KSr2IO6 (R-3) | r2SCAN+rVV10 | conventional cell volume (hexagonal axes, 30 atoms): 454.2 Å³
Ag5Al7 (Pmm2) | r²SCAN | unit cell volume: 196.6 Å³ | number of atoms in the cell: 12
half-Heusler ScAuSn (F-43m) | r²SCAN | conventional cell volume: 270.1 Å³ | number of atoms in the cell: 12
K2TaBiO6 (Fm-3m) | MACE-MPA-0 (machine-learned potential) | unit cell volume: 573.8 Å³ | number of atoms in the cell: 40